1. CsSrUCl$_{6}$ in P-31c: r2SCAN+U magnetic moment 3.00 μB/formula unit